crystal  space group  method  result  experiment
manganese oxide (MnO2)  I4/m  r2SCAN+U and HSE06  optical dielectric constant 6.24; ε_ion 6.37; index of refraction 2.50; optical birefringence 0.359; reflectance R (hν < E_g) 0.183; α_el 5.13 Å³ per formula unit  MnO2 (phase not stated): refractive index = 2.4
indium chromium tin fluoride (InCrSnF6)  P3m1  HSE06  optical dielectric constant 3.27; index of refraction 1.81; optical birefringence 0.082; reflectance R (hν < E_g) 0.083; α_el 14.3 Å³ per formula unit  -